{"formula": "Rh2NiGe", "sg": "Fmmm", "xc": "DFT (r2SCAN)", "mean Bader charge on rhodium atoms [e]": -0.31, "mean Bader charge on nickel atoms [e]": 0.18, "mean Bader charge on germanium atoms [e]": 0.44}
{"formula": "monoclinic GaLi4SbO6", "sg": "C2, monoclinic", "xc": "DFT (r2SCAN)", "mean Bader charge on lithium atoms [e]": 0.90, "mean Bader charge on gallium atoms [e]": 1.96, "mean Bader charge on antimony atoms [e]": 3.01, "mean Bader charge on oxygen atoms [e]": -1.43}
{"formula": "GaAm3O6", "sg": "Cmc21", "xc": "DFT (r2SCAN)", "mean Bader charge on gallium atoms [e]": 1.84, "mean Bader charge on americium atoms [e]": 2.07, "mean Bader charge on oxygen atoms [e]": -1.34}
{"formula": "orthorhombic SnAgLiCl4", "sg": "Imma, orthorhombic", "xc": "r2SCAN+rVV10", "mean Bader charge on lithium atoms [e]": 0.91, "mean Bader charge on silver atoms [e]": 0.62, "mean Bader charge on tin atoms [e]": 1.34, "mean Bader charge on chlorine atoms [e]": -0.72}
{"formula": "Ca(BF4)2", "sg": "C2/m", "xc": "DFT (r2SCAN)", "mean Bader charge on calcium atoms [e]": 1.76, "mean Bader charge on boron atoms [e]": 2.53, "mean Bader charge on fluorine atoms [e]": -0.85}
{"formula": "CrSbSe2", "sg": "R-3m", "xc": "DFT (r2SCAN)", "mean Bader charge on chromium atoms [e]": 1.25, "mean Bader charge on antimony atoms [e]": 0.38, "mean Bader charge on selenium atoms [e]": -0.82}
{"formula": "tetragonal SnY4Te3", "sg": "I4/mmm, tetragonal", "xc": "r2SCAN+rVV10", "mean Bader charge on yttrium atoms [e]": 1.66, "mean Bader charge on tin atoms [e]": -2.02, "mean Bader charge on tellurium atoms [e]": -1.54}
{"formula": "monoclinic C2H6SeSCl2", "sg": "P2_1, monoclinic", "xc": "r2SCAN+rVV10", "mean Bader charge on carbon atoms [e]": -0.18, "mean Bader charge on hydrogen atoms [e]": 0.11, "mean Bader charge on selenium atoms [e]": 0.52, "mean Bader charge on sulfur atoms [e]": 0.21, "mean Bader charge on chlorine atoms [e]": -0.52}